DFT results

According to r2SCAN+rVV10, a-Si₀.₇₅B₀.₂₅O₀.₄₉₅N₀.₉₂ (remark: a learned potential made the glass) has a harmonic cV at 100 K of 0.199 J/(g K), a harmonic cV at 150 K of 0.353 J/(g K), a harmonic cV at 200 K of 0.495 J/(g K), a harmonic cV at 250 K of 0.621 J/(g K), a harmonic cV at 300 K of 0.730 J/(g K) and a harmonic cV at 400 K of 0.898 J/(g K).